First-principles data

Calculations on tetragonal La2Pt4Al3Ge (P-4m2) with r²SCAN yield a bulk elastic modulus of 128 GPa.
Calculations on tetragonal La2NbRh4As3 (P-4m2) with r²SCAN yield a bulk elastic modulus of 148 GPa.
Calculations on tetragonal TaCu3 (P4/mmm) with r²SCAN yield a bulk elastic modulus of 179 GPa.
With r²SCAN, we obtain for ilmenite-type LiAsO3 (R-3) a bulk elastic modulus of 105 GPa.
Calculations on tetragonal Ti5NbBi2 (P-4m2) with r²SCAN yield a bulk elastic modulus of 115 GPa.
Calculations on tetragonal ZrInAl2 (I-4m2) with r²SCAN yield a bulk elastic modulus of 101 GPa.
With PBEsol, we obtain for cubic Co3PtMn4 (Im-3m) a bulk elastic modulus of 212 GPa.
Calculations on CaAl2SnO6 (R3) with PBEsol yield a bulk elastic modulus of 168 GPa.
With PET-OMat-S (machine-learned potential), we obtain for rhombohedral ScInB2O6 (R-3) a bulk elastic modulus of 151 GPa.
Calculations on tetragonal Ni4Ga3Al (P4/mmm) with r²SCAN yield a bulk elastic modulus of 178 GPa.
With r²SCAN, we obtain for rhombohedral CaMgTi2O6 (R3) a bulk elastic modulus of 159 GPa.
With r²SCAN, we obtain for TiMo (Cmmm) a bulk elastic modulus of 184 GPa.